Simulation summary

Within DFT-r2SCAN, cubic GaPtNiHf in F-43m is found to have a L* of 72, a CIE a* of -1, a colour coordinate b* of 1 and a CIE 1976 a,b chroma of 1.
Within DFT-r2SCAN, monoclinic Pd5Sb in C2/m is found to have a L* of 81, a CIE a* of 1, a colour coordinate b* of 6 and a CIE 1976 a,b chroma of 6.